DFT results

Within r2SCAN+rVV10 and r2SCAN, AgAlSnTe4 in I-4 (remark: signs depend on the cell's orientation) is found to have a piezoelectric constant d14 of 3.8 pC/N, a piezoelectric constant d15 of 2.7 pC/N, a piezoelectric constant d31 of 5.2 pC/N and a piezoelectric constant d36 of 10.7 pC/N.

Ag2InAlTe4 in I-4 was studied in r2SCAN+rVV10 and r2SCAN (remark: signs depend on the cell's orientation), where its piezoelectric constant d14 equals -6.4 pC/N, its piezoelectric constant d15 equals 0.4 pC/N, its piezoelectric constant d31 equals -0.6 pC/N and its piezoelectric constant d36 equals -2.4 pC/N.

BaTa2N4 in Cc was studied in r²SCAN (remark: signs depend on the cell's orientation), where its piezoelectric constant d11 equals 45.1 pC/N, its piezoelectric constant d12 equals -40.4 pC/N, its piezoelectric constant d13 equals -31.6 pC/N, its piezoelectric constant d15 equals -15.8 pC/N, its piezoelectric constant d24 equals -9.4 pC/N and its piezoelectric constant d26 equals -27.5 pC/N.

Mg3ZnS4 in P-43m was studied in r²SCAN (remark: signs depend on the cell's orientation), where its piezoelectric constant d14 equals 7.9 pC/N.

monoclinic YTiSi2O7 in C2 was studied in r2SCAN+U and HSE06 (remark: signs depend on the cell's orientation), where its piezoelectric constant d34 equals -12.6 pC/N and its piezoelectric constant d36 equals 10.7 pC/N.

Within r2SCAN and HSE06, trigonal BaPtIrO6 in P312 (remark: signs depend on the cell's orientation) is found to have a piezoelectric constant d14 of -5.2 pC/N and a piezoelectric constant d22 of -3.1 pC/N.

monoclinic Sr3CaSn4O12 in Pm was studied in r²SCAN (remark: signs depend on the cell's orientation), where its piezoelectric constant d31 equals 0.2 pC/N, its piezoelectric constant d32 equals -0.4 pC/N, its piezoelectric constant d33 equals 0.3 pC/N and its piezoelectric constant d35 equals -0.2 pC/N.

Within r²SCAN, Zn2In2O5 in R3m (remark: signs depend on the cell's orientation) is found to have a piezoelectric constant d15 of -0.3 pC/N, a piezoelectric constant d22 of -1.7 pC/N, a piezoelectric constant d31 of -0.3 pC/N and a piezoelectric constant d33 of 0.9 pC/N.

Within r2SCAN+U and HSE06, HfV2O6 in Cm (remark: signs depend on the cell's orientation) is found to have a piezoelectric constant d11 of -2.2 pC/N, a piezoelectric constant d12 of 2.1 pC/N, a piezoelectric constant d13 of 1.6 pC/N, a piezoelectric constant d15 of 8.5 pC/N, a piezoelectric constant d24 of 12.5 pC/N and a piezoelectric constant d26 of 8.4 pC/N.